DFT results

crystal, symmetry, method, result
Pb2MgCrO6, I4/m, r2SCAN, volume of the unit cell (Z = 2) 233.3 Å³; volume per atom 11.66 Å³
Ti₂Hf₂P, P3̄m1, HSEsol, volume of the unit cell (5 atoms) 93.30 Å³; volume per atom 18.66 Å³